Computed values

Task: estimate the r2SCAN+rVV10 shifted to the HSE06 gap result for Cu₂P₈Se₃I₂ [Pbcm, No. 57].
Answer: RI at 589 nm (along a) 2.93, refractive index along the b axis at 589 nm 2.83 and refractive index at 589 nm for light polarized along c 2.97

Q: What does r2SCAN+rVV10 and r2SCAN give for BaSeS [Cmcm, No. 63]?
A: The effective longitudinal optical phonon frequency is 22 meV.

Task: estimate the PBEsol+SOC result for Ru₂Ir₉Co [P4/mmm, No. 123].
Answer: magnetic moment per atom 0.07 μB per atom

Task: estimate the r2SCAN result for HfZr₂TaN [P4/mmm, No. 123].
Answer: hafnium 5d occupation number per atom 2.8, barycentre of the filled part of the Hf 5d band referenced to the Fermi energy -2.12 eV, zirconium 4d occupation number per atom 2.9, barycentre of the filled part of the Zr 4d band referenced to the Fermi energy -1.97 eV, tantalum 5d occupation number per atom 3.9 and barycentre of the filled part of the Ta 5d band referenced to the Fermi energy -1.24 eV

Q: What does r2SCAN give for amorphous Co71B22Zr7 (remark: a learned potential made the glass)?
A: The specific heat capacity in the harmonic approximation at 100 K is 0.220 kJ/(kg K), the specific heat capacity in the harmonic approximation at 150 K is 0.309 kJ/(kg K), the specific heat capacity in the harmonic approximation at 200 K is 0.364 kJ/(kg K), the specific heat capacity in the harmonic approximation at 250 K is 0.398 kJ/(kg K), the specific heat capacity in the harmonic approximation at 300 K is 0.422 kJ/(kg K) and the specific heat capacity in the harmonic approximation at 400 K is 0.449 kJ/(kg K).

Q: What does r2SCAN give for ScPdGa [Pnma, No. 62]?
A: The per-axis rms displacement of Sc atoms from equilibrium at 298 K is 0.097 Å, the per-axis rms displacement of Pd atoms from equilibrium at 298 K is 0.098 Å and the per-axis rms displacement of Ga atoms from equilibrium at 298 K is 0.107 Å.

Q: What does Boltzmann equation in r2SCAN give for fluorite-type PtGa2 [Fm-3m] (remark: without scattering by electrons; metallic, and in good metals electrons carry most of the heat; the lattice part leaves out scattering by electrons, so may be too high)?
A: The electronic thermal conductivity at 300 K from the Wiedemann–Franz law (r2SCAN) is 67.00 W m⁻¹ K⁻¹, the κL,max/κL,min at 300 K (r2SCAN, BTE) is 1.00, the r2SCAN BTE phonon thermal conductivity κph in the direction of poorest heat conduction at 300 K is 4.60 W m⁻¹ K⁻¹ and the average lattice thermal conductivity at 300 K (r2SCAN) is 4.6 W m⁻¹ K⁻¹.

Q: What does HSE03 give for Zr₂CrN [R3̄m, No. 166] (remark: without LO-TO splitting)?
A: The top zone-centre optical mode is 512 cm-1.